A barium vacancy (VBa) in Ba2OTe in P4/nmm, No. 129 (2a (0.75, 0.25, 0), allowed μi giving the lowest defect ΔHf) was studied in r2SCAN+rVV10 with HSE06 band edges (remark: further charges may be stable), where its formation energy for EF in the middle of the band gap equals 1.37 eV.
Within r2SCAN with HSE06 band edges, Ca on Mg's site in Ca2MgO3 in P-3m1 (in the growth that favours it most) is found to have a formation energy for EF in the middle of the band gap of 0.02 eV.
Within r2SCAN+rVV10 with HSE06 band edges, zinc substituting for indium (ZnIn) in In2Te3 in I41md, No. 109 (at the chemical potential limit most favorable to the defect) (remark: further charges may be stable) is found to have a formation energy for EF in the middle of the band gap of 0.49 eV.
An oxygen vacancy (VO) in titanite-type CaAlTaO5 (Wyckoff position 8f (0.19, 0.44, 0.91), at the chemical potential limit most favorable to the defect) was studied in r2SCAN with HSE06 band edges, where its formation energy for EF in the middle of the band gap equals -0.68 eV.